Computed values

When Zn$_3$Te$_2$Se (space group Imm2, orthorhombic) (temperature: 900, bands: hse06, carriers: holes, doping: 19) is calculated with strained cells' levels (r²SCAN, without spin-orbit coupling), the hole deformation potential is 2.6 eV.
When 2H-LiTaSe$_2$ (temperature: 300, bands: hse06, carriers: holes, doping: 19) is calculated with strained cells' levels (r²SCAN, without spin-orbit coupling), the hole deformation potential is 2.6 eV.
We ran strained cells' levels (r²SCAN, without spin-orbit coupling) on ScB$_3$O$_6$ (space group C2, monoclinic) and found that its hole deformation potential is 0.7 eV.
We ran strained cells' levels (r²SCAN, without spin-orbit coupling) on Ca$_5$Sb$_2$Te$_2$ (space group Cmce, orthorhombic) and found that its hole deformation potential is 2.6 eV.